RbCuRu2O8 (R-3)
functional: r2SCAN meta-GGA
volume: 15.4 Å³ per atom

PtSi2As4 (P2/m)
functional: r2SCAN+rVV10
formation energy: -0.29 eV per atom

trigonal RbTlCaBr6 (P-31c)
functional: r2SCAN+rVV10
field gradient Vzz (Ca): 0.21 ×10²¹ V/m²
field gradient's asymmetry (Ca): 0.00
quadrupole coupling size (Ca): 0.204 MHz
highest NQR line (Ca): 0.044 MHz
field gradient Vzz (Br): 26.2 ×10²¹ V/m²
field gradient's asymmetry (Br): 0.37

orthorhombic YFeScCrN4 (Imma)
functional: r2SCAN meta-GGA
density: 5.64 g/cm³
energy above competing phases: 153 meV/atom
cohesive energy: 5.58 eV/atom
states at Fermi level: 0.03 per eV per atom

Ba2Mg15Al2 (C2/m)
functional: r2SCAN+rVV10
density: 2.42 g/cm³
energy above competing phases: -2 meV/atom
cohesive energy: 2.16 eV/atom
states at Fermi level: 0.42 per eV per atom

Cs8Zn3BeTi4O16 (I-4)
functional: r2SCAN meta-GGA
magnetic moment: 0.00 μB per atom

K5Pr4Si4O16F (I-4)
functional: r2SCAN meta-GGA
electron Frohlich coupling: 3.20
electron polaron binding: 182 meV
mean longitudinal polar phonon: 54 meV

trigonal NaLuCu2P2 (P-3m1)
functional: r2SCAN meta-GGA
width of hyperbolic range: 0.25 eV
mean interband ε2 from 800 to 2500 nm: 1.0